Computed values

| Formula | Symmetry | Functional | Result |
|---|---|---|---|
| chalcopyrite CdSnP2 | I-42d | BSE on r²SCAN | linear dichroism of the P K edge 0.06 Mb; depth of the P K edge's first peak under the conduction band by the Bethe-Salpeter equation -0.2 eV |
| SrCu2P4 | Fddd, No. 70 | DFT-r2SCAN | plasma frequency 1.49 eV; rms Fermi velocity 3.57 ×10⁵ m/s; resistivity times mean free path 86.9 ×10⁻¹⁶ Ω m²; lowest plasma frequency 1.34 eV; highest plasma frequency 1.63 eV; resistivity times mean free path along best axis 80.2 ×10⁻¹⁶ Ω m² |
| Rh2Te5 | P-1, No. 2 | r²SCAN+rVV10 | formation energy -0.41 eV per atom |
| LuCu2Si2 | I4/mmm, No. 139 | DFT-r2SCAN | electrons per atom (filled shells, Lu 5d) 2.4; band centre from the Fermi level (filled shells, Lu 5d) -3.38 eV; electrons per atom (filled shells, Lu 4f) 14; band centre from the Fermi level (filled shells, Lu 4f) -5.12 eV; electrons per atom (filled shells, Cu 3d) 9.7; band centre from the Fermi level (filled shells, Cu 3d) -4.05 eV |